First-principles data

crystal	symmetry	functional	result
AgBC4N4	P-43m	r2SCAN	unit-cell volume (Z = 1) 189.5 Å³; volume per atom 18.95 Å³
tetragonal tungsten bronze Ba₃Ta₅O₁₅	-	HSE06	cell volume 633.0 Å³; number of atoms in the cell 46; volume per atom 13.76 Å³
triclinic RhMnSe₄	P1̄, no. 2	rev-vdW-DF2	volume of the conventional unit cell 117.8 Å³; number of formula units Z 1
triclinic SnTe₈Se₇O₃₂	P1, no. 1	r2SCANh	unit cell volume (Z = 1) 768.5 Å³
YRu2P2	I4/mmm	r2SCAN+rVV10	unit cell volume (Z = 2) 154.3 Å³
trigonal NbVN	P31m, no. 157	MACE-MPA-0 (machine-learned potential)	cell volume V 109.9 Å³; number of formula units Z 3
orthorhombic Na₂SnGeTe₄	Fmm2, no. 42	r2SCAN	unit cell volume 1189 Å³; number of formula units Z 4
Mg2CdZnS4	I-42m	r2SCAN+D3(BJ)	volume of the conventional unit cell 354.0 Å³; number of formula units Z 2; volume per atom 22.13 Å³
cubic Au₂ZrAl	Fm3̄m, no. 225	r2SCAN	unit cell volume (16 atoms) 288.8 Å³
monoclinic Mg₄Se₃Te	Cm, no. 8	r2SCAN	cell volume 448.7 Å³; number of atoms in the cell 16
monoclinic CoCdSb₂S₂	Pm, no. 6	PET-OMat-S (machine-learned potential)	volume of the unit cell (6 atoms) 127.2 Å³; volume per atom 21.21 Å³
NaBeB3O6	C2221	PBEsol	unit cell volume (44 atoms) 488.0 Å³; volume per atom 11.09 Å³
Sn2SO5	C2/m	r2SCAN	unit-cell volume (Z = 4) 468.7 Å³
triclinic Li₂Mg₂Hg₃Al₂S₉	P1, no. 1	r2SCAN+rVV10	cell volume 397.4 Å³; number of atoms in the cell 18
monoclinic Li₆TiV₂F₁₈	C2, no. 5	PBE+U	unit cell volume 614.0 Å³; number of atoms in the cell 54
orthorhombic FePt	Pmma, no. 51	r2SCAN	volume of the unit cell (Z = 2) 56.00 Å³; volume per atom 14.00 Å³
monoclinic CdHg₅Se₆	Pm, no. 6	SevenNet-0+D3(BJ) (machine-learned potential)	cell volume (12 atoms) 353.7 Å³
FeGa2	Fddd	PET-OMat-S (machine-learned potential)	cell volume V 325.5 Å³; number of formula units Z 8; volume per atom 13.56 Å³
Ba2Cd2Au4ZnAg	C222	r2SCAN	cell volume 493.9 Å³; number of atoms in the cell 20
tetragonal RuGaAl	I4mm, no. 107	r2SCAN	unit-cell volume (Z = 2) 82.62 Å³
BaAlGaSe4	Ama2	r2SCAN	conventional cell volume 821.7 Å³; number of atoms in the cell 28; volume per atom 29.35 Å³
B20 PtAl	P2₁3, no. 198	PBE	cell volume V (8 atoms) 118.7 Å³
tetragonal HfAuSiAs	P4/nmm, no. 129	LDA	unit cell volume (Z = 2) 136.1 Å³
cubic Ba₂PtHfO₆	Fm3̄m, no. 225	r2SCAN	volume of the conventional unit cell 548.8 Å³; number of atoms in the cell 40